[r2SCAN] NiSrGe2Si (space group I4mm, No. 107): volume of the unit cell (Z = 2) = 183.3 Å³
[r2SCAN] Ba2O (space group P4/nmm, No. 129): volume of the unit cell (6 atoms) = 250.4 Å³
[revTPSS] BiPd6Ca (space group P4/mmm, No. 123): volume of the unit cell = 133.3 Å³, number of atoms in the cell = 8
[r²SCAN0] BeMgCsCl5 (space group P1, No. 1): volume of the unit cell (8 atoms) = 228.7 Å³
[PBE+D3(BJ)] Sb2S3 (antimony(III) sulfide) (space group C2/m, No. 12): volume of the unit cell (20 atoms) = 476.6 Å³, volume per atom = 23.83 Å³
[r2SCAN] Ga2CuTi (space group P4/mmm, No. 123): volume of the unit cell (4 atoms) = 57.00 Å³
[r2SCAN] Mg4K3CsF12 (space group Cmcm, No. 63): volume of the unit cell = 1081 Å³, number of formula units Z = 4, volume per atom = 13.51 Å³
[HSE06] SnCd2Se2Te (space group C2/m, No. 12): volume of the unit cell = 313.2 Å³, number of atoms in the cell = 12
[LDA] KC (space group I4_1/acd, No. 142): volume of the unit cell = 772.1 Å³, number of atoms in the cell = 32, volume per atom = 24.13 Å³
[PBE+U] RbBe3MnF9 (space group P-6c2): volume of the unit cell (28 atoms) = 408.5 Å³
[r2SCAN] Sn2Mg5Ba (space group P4/mmm, No. 123): volume of the unit cell (8 atoms) = 228.4 Å³
[r2SCAN] BiLiSe2 (space group Fd-3m, No. 227): volume of the unit cell = 1560 Å³, number of atoms in the cell = 64, volume per atom = 24.37 Å³
[BEEF-vdW] V4Pt (space group C2/m): volume of the unit cell = 138.1 Å³, number of formula units Z = 2
[HSE06+D3(BJ)] C6H8I4Hg2N2 (space group P-1, No. 2): volume of the unit cell = 379.0 Å³, number of formula units Z = 1, volume per atom = 17.23 Å³
[EAM (force field)] Al2TaTi (space group P3m1, No. 156) (remark: doubtful: it relaxed to a cell whose proportions differ from the given one's by over 8%): volume of the unit cell (12 atoms) = 210.5 Å³
[PBEsol] Cu2Pd (space group P-3m1, No. 164): volume of the unit cell = 37.72 Å³, number of atoms in the cell = 3
[GFN1-xTB (tight binding)] In4NPAs2 (space group P-42m, No. 111): volume of the unit cell (Z = 1) = 195.2 Å³
[GFN1-xTB (tight binding)] MgAg2I4 (space group P-42m, No. 111): volume of the unit cell = 259.1 Å³, number of formula units Z = 1
[MACE-MPA-0 (machine-learned potential)] ZnLu2Si2 (space group Immm, No. 71): volume of the unit cell = 189.9 Å³, number of atoms in the cell = 10
[r2SCAN] Zn3NiSr2Ge4 (space group P-4m2, No. 115): volume of the unit cell (10 atoms) = 194.5 Å³, volume per atom = 19.45 Å³
[optB88-vdW] Rb3ClBr2 (space group Immm, No. 71): volume of the unit cell = 470.3 Å³, number of formula units Z = 2
[PET-OMAD-S (machine-learned potential)] AlGa3Y2N6 (space group Cm, No. 8): volume of the unit cell = 312.9 Å³, number of atoms in the cell = 24
[r2SCAN] Ti2CaS5 (space group C2, No. 5): volume of the unit cell = 1037 Å³, number of atoms in the cell = 48
[PBEsol] In3Pt2Y2 (space group C2/m, No. 12): volume of the unit cell (Z = 2) = 302.1 Å³